First-principles data

## Ti2CSi MAX phase, neutral C_i defect, vs. pure elements, 32 atoms/cell
DFT-HSE06 results
remark: doubtful: it includes the strain energy of another functional's geometry
defect formation energy: 0.7 eV

## BiScSe3 (Pnma), neutral Bi vacancy, Bi-rich
r²SCAN+rVV10 results
defect formation energy: 2.9 eV

## ScV2Ga4 (I4/mmm), neutral vanadium antisite on the Sc site, vs. pure elements, 28 atoms/cell
MACE-MPA-0 (machine-learned potential) results
defect formation energy: 1.9 eV

## ordered MoS1.5Te0.5 (Pmc2_1), neutral Mo_Te defect, vs. pure elements, 24 atoms/cell
r²SCAN+rVV10 results
defect formation energy: 3.8 eV

## Pt2Pd3Cu (P4/mmm), neutral Va_Pt defect, vs. pure elements, 54 atoms/cell
DFT-PBEsol results
defect formation energy: 1.5 eV

## VSb2O5 (Pnma), neutral Va_Sb defect, Sb-rich conditions
r²SCAN+U results
defect formation energy: 2.8 eV

## In3Se2S2 (R3m), neutral In_i defect, vs. pure elements, 28 atoms/cell
DFT-HSE06 results
remark: doubtful: it includes the strain energy of another functional's geometry
defect formation energy: -0.3 eV

## Ba2TiGe2O8 (P4bm), neutral Va_O defect, O-rich conditions
DFT-r2SCAN results
defect formation energy: 3.2 eV

## Ni2AgAl3 (P4/mmm), neutral Ni_Ag defect, vs. pure elements, 24 atoms/cell
DFT-PBEsol results
defect formation energy: -0.5 eV

## CaAl9ZrO15(BO3) (P63/m), neutral Al vacancy, site 6h at 0.01 0.34 0.25, Al-rich
DFT-r2SCAN results
defect formation energy: 12.8 eV

## Ruddlesden-Popper SrGd2Al2O7, neutral Va_Sr defect, vs. pure elements, 48 atoms/cell
SevenNet-l3i5+D3(BJ) (machine-learned potential) results
defect formation energy: 8.6 eV

## Na3VO3S (R3c), neutral O vacancy, O-rich
DFT-r2SCAN results
defect formation energy: 5.4 eV

## Cr2GeC MAX phase (P6_3/mmc), neutral Va_Ge defect, Ge-rich conditions
DFT-PBEsol results
defect formation energy: 1.1 eV

## BiCrF6 (R-3), neutral Bi-on-Cr antisite, 32-atom cell, from the pure elements
DFT-HSE06 results
remark: doubtful: it includes the strain energy of another functional's geometry
defect formation energy: 3.2 eV

## MgCrP2O7 (C2), neutral O vacancy (site 3 of 4), 33-atom cell, from the pure elements
DFT-r2SCAN results
defect formation energy: 4.6 eV

## Ti4ON3 (Pm-3m), neutral Va_N defect, N-rich conditions
DFT-r2SCAN results
defect formation energy: 3.0 eV